Simulation summary

| formula | symmetry | system | method | remark | result |
|---|---|---|---|---|---|
| amorphous Te₀.₈₇In₀.₀₈Ga₀.₀₅ | - | - | r²SCAN+rVV10 | a learned potential made the glass | ρ 5.73 g cm⁻³ |
| Ta2NbFe9 | R-3m | - | r2SCAN meta-GGA | - | ρλ along the worst axis 25.5 ×10⁻¹⁶ Ω m²; transport spin polarisation 3 % |
| BiAl₂Se₄ | P4/nnc, #126 | chlorine replacing selenium (ClSe) | DD-RSH-CAM | - | E(1-/1+) - E_VBM 2.43 eV; E_CBM - E(1-/1+) 0.88 eV |
| In₄NAs₃ | Amm2, #38 | - | GGA-PBEsol | - | density of states N(E) averaged over approximately EF ± 0.2 eV 0.176 states/eV per atom |
| MgNi₅Al₄ | P4/mmm, #123 | - | r2SCAN meta-GGA | - | first-neighbor distance r(Ni–Al) 2.43 Å; first-neighbor distance r(Mg–Ni) 2.67 Å |
| Mg₂CdS₃ | Fdd2, #43 | samarium replacing cadmium (SmCd), in the growth limit that most favours this defect | r²SCAN with HSE06 band edges | further charges may be stable | E_form at the VBM (q = +1) -1.14 eV; E_form at the VBM (q = -1) 6.04 eV |
| tetragonal SiS2 | I-42d | Co on Si's site | r²SCAN with HSE06 band edges | - | zero-phonon line for hole capture in charge state -2 2.65 eV; relaxation energy for hole capture in charge state -2 0.28 eV; average phonon energy ⟨ħω⟩ for hole trapping at a defect of charge -2 57 meV; lower limit on the Huang–Rhys factor for hole capture by a center of charge -2 5.0; classical barrier for nonradiative hole capture in charge state -2 4.93 eV; luminescence peak if a centre of charge -2 captures a hole radiatively 2.37 eV |
| C₇H₄N₃OTl | P2₁/c, #14 | - | r²SCAN+rVV10 | - | energy above the convex hull 366 meV/atom; cohesive energy Ec 5.11 eV per atom; mass density 3.03 g cm⁻³; formation energy per atom including spin-orbit coupling 0.083 eV per atom |
| ordered Mg₀.₂Cd₀.₈S | R3m, #160 | fluorine replacing sulfur (FS), lattice site 3a (0 0 0.35), growth environment most favourable for its incorporation | r²SCAN+rVV10 with HSE06 band edges | - | defect formation enthalpy with the Fermi energy at midgap 1.34 eV |
| HfTiGe | P6̄2m, #189 | - | r2SCAN meta-GGA | - | E_form -0.75 eV per atom |
| Fr₂AgAlF₆ | Fm3̄m, #225 | - | r2SCAN meta-GGA | - | shear modulus 7.0 GPa; elastic modulus (E) 20.2 GPa; transverse contraction ratio 0.43; mass density 6.74 g cm⁻³; bulk modulus under hydrostatic loading 50.4 GPa; universal anisotropy index A^U 27 |
| Li₂NpPuF₈ | I4̄, #82 | - | r²SCAN+U | - | energy above the convex hull 51 meV/atom; mass density 6.71 g cm⁻³ |
| Cu2InGaTe2Se2 | C2 | interstitial Li | a hydrogen-like model (on r²SCAN+rVV10's band mass) | a hydrogen-like estimate | donor ionisation energy (EC − ED) 0.01 eV; min(ET − EV, EC − ET) for the deepest defect level 0.01 eV |
| KGa₃ | I4̄m2, #119 | temperature: 300 K | r2SCAN meta-GGA | - | phonon frequency below which 50% of the heat is carried for a grain size of 100 nm 42 cm^-1; phonon frequency below which 90% of the heat is carried for a grain size of 100 nm 96 cm^-1 |
| Y₂MgZn₄Al₃ | P4̄m2, #115 | - | r2SCAN meta-GGA | - | calculated VBM–CBM gap 0.00 eV |
| Lu₂O₃ (lutetia) | Ia3̄, #206 | zirconium replacing lutetium (ZrLu), 8a site at (0, 0, 0) | r²SCAN with HSE06 band edges | further charges may be stable | zero-phonon line for hole capture in charge state 0 4.38 eV; relaxation energy for hole capture in charge state 0 0.97 eV; average phonon energy ⟨ħω⟩ for hole trapping at a defect of charge 0 63 meV; lower limit on the Huang–Rhys factor for hole capture by a center of charge 0 15.3; classical barrier for nonradiative hole capture in charge state 0 2.99 eV; luminescence peak if a centre of charge 0 captures a hole radiatively 3.41 eV |